| Compound | Space group | Case | Method | Density of electronic states g(E) within roughly 0.2 eV on either side of the Fermi level [states/eV per atom] |
|---|---|---|---|---|
| SrPd₂InSn | #129 | (1 0 0) surface plane, 9.3 Å film | TASK | 0.507 |